Within r²SCAN, Ga4GeSb2Te (I-42m, tetragonal) is found to have a λ (r2SCAN, electron doping of 0.1 e/atom) of 0.79, a logarithmic moment ω_log of the r2SCAN Eliashberg spectral function at a doping level of 0.1 e⁻/atom of 7.3 meV, a r2SCAN-based critical temperature for superconductivity in anisotropic theory under n-type doping of 0.1 electrons per atom of 3.7 K and a r2SCAN superconducting transition temperature at a doping of 0.1 electrons per atom of 3.6 K.